DFT results

Within r²SCAN, Sc₂GaGe₂ [P4/mbm] is found to have an interband imaginary permittivity ε″ at 0.5 eV of 46, an interband imaginary permittivity ε″ at 0.75 eV of 43, an interband imaginary permittivity ε″ at 1 eV of 32, an interband imaginary permittivity ε″ at 1.25 eV of 26, an interband imaginary permittivity ε″ at 1.5 eV of 26 and an interband imaginary permittivity ε″ at 2 eV of 24.
Within r2SCAN+rVV10, BaHfCl6 [C2/c] is found to have a convex hull distance ΔE_hull of 0.0 meV/atom, an energy of cohesion of 4.61 eV atom⁻¹, a mass density of 3.88 g cm⁻³ and a DFT+SOC formation energy of -2.515 eV atom⁻¹.
Within GGA-PBEsol, KScS₂ [P6₃/mmc] is found to have a harmonic mean of the directional hole effective masses of 0.548 m_0.
La3ZnO [Imma] was studied in anisotropic Eliashberg theory in PBEsol, where its superconducting critical temperature Tc (anisotropic Migdal–Eliashberg) equals 0.6 K.